Simulation summary

Crystal & Symmetry & Functional & Remark & Result \\
\hline
Nd₄CdS₅F₄ & P4/nmm & r2SCAN & - & cell volume (Z = 4) 1030 Å³ \\
K₃BrO & Pm-3m & PBE+D3(BJ) & - & cell volume (Z = 1) 139.4 Å³; volume per atom 27.87 Å³ \\
Zr3TiNi2 & Fmm2 & PBE & - & cell volume (24 atoms) 422.2 Å³ \\
GeSiO₄ & C2 & PBE & - & cell volume 383.4 Å³; number of formula units Z 4 \\
hexagonal InGaO3 & P63/mmc & B3LYP & - & cell volume (Z = 2) 117.9 Å³; volume per atom 11.79 Å³ \\
Pd₂Ga & Pnma & revPBE+D3 & - & cell volume 170.0 Å³; number of formula units Z 4 \\
BaPt₅ & P6/mmm & WC & - & cell volume 114.8 Å³; number of atoms in the cell 6 \\
Mo₃CH₃ & P3m1 & r2SCAN & - & cell volume (Z = 1) 59.29 Å³; volume per atom 8.470 Å³ \\
Pb2NbS2 & R3m & r2SCAN+rVV10 & - & cell volume (hexagonal axes) 350.9 Å³; number of formula units Z 3 \\
Ti₂MnRu & Fm-3m & PET-OMat-S (machine-learned potential) & - & cell volume 223.4 Å³; number of atoms in the cell 16; volume per atom 13.96 Å³ \\
WC-type CrC & P-6m2 & MACE-MPA-0 (machine-learned potential) & - & cell volume 16.35 Å³; number of atoms in the cell 2 \\
Ce2PoO2 & I4/mmm & r2SCAN & - & cell volume 223.1 Å³; number of formula units Z 2; volume per atom 22.31 Å³ \\
CsVF₆ (cesium hexafluorovanadate(V)) & F-43m & optPBE-vdW & - & cell volume (32 atoms) 709.6 Å³; volume per atom 22.18 Å³ \\
Zr₄PdPtNi₂Si₄ & Pm & r2SCAN & - & cell volume (Z = 1) 210.5 Å³ \\
MnIrRhSn & Pmmm & MACE-MPA-0 (machine-learned potential) & not the ground state & cell volume 62.55 Å³; number of atoms in the cell 4; volume per atom 15.64 Å³ \\
TiSi₂P₂SeS & Pnma & r2SCAN & - & cell volume 599.5 Å³; number of atoms in the cell 28; volume per atom 21.41 Å³ \\
RbYSnF6 & P21/m & r2SCAN & - & cell volume 318.8 Å³; number of formula units Z 2 \\
CsBaI₃ & R-3 & PBE & - & cell volume (hexagonal axes) 1843 Å³; number of atoms in the cell 30 \\
Mg2ScNbO6 & Pmm2 & PBEsol & - & cell volume 134.9 Å³; number of atoms in the cell 10 \\
CuAl2S3I & Cm & LDA & - & cell volume (Z = 2) 294.7 Å³; volume per atom 21.05 Å³ \\
Ni₅Ga₃ & Pbam & r2SCAN & - & cell volume 184.0 Å³; number of atoms in the cell 16 \\
Nb8Sn3AuC4 & Imm2 & PET-OMat-S (machine-learned potential) & - & cell volume 508.6 Å³; number of formula units Z 2; volume per atom 15.89 Å³ \\
Hf₃InN & Pm-3m & MACE-MPA-0 (machine-learned potential) & - & cell volume 88.30 Å³; number of atoms in the cell 5; volume per atom 17.66 Å³ \\
Li₃Fe₆Ge₄ & P6/mmm & r2SCAN & - & cell volume 181.9 Å³; number of formula units Z 1 \\
NbRuMo4 & Cmm2 & HSE06 & - & cell volume (Z = 2) 185.2 Å³ \\
In₄AlP₅ & Imm2 & r2SCAN+D3(BJ) & - & cell volume 485.4 Å³; number of formula units Z 2 \\
CsCd4As3 & P4/mmm & r2SCAN & - & cell volume 224.9 Å³; number of formula units Z 1 \\
TaV5Nb & P-1 & PET-OMat-S (machine-learned potential) & - & cell volume 209.4 Å³; number of atoms in the cell 14; volume per atom 14.96 Å³ \\
Ti₃SiO & Cmcm & r2SCAN & - & cell volume (20 atoms) 259.1 Å³; volume per atom 12.96 Å³ \\
Y₂CoZn₄Pb₄ & Pmm2 & PET-OMat-S (machine-learned potential) & - & cell volume 246.1 Å³; number of formula units Z 1 \\
BiSbSe₃ & R3m & PBE+D3(BJ) & - & cell volume (hexagonal axes, 15 atoms) 406.7 Å³ \\
CdSiBi₂ & P3m1 & LDA & - & cell volume 130.7 Å³; number of atoms in the cell 4; volume per atom 32.67 Å³ \\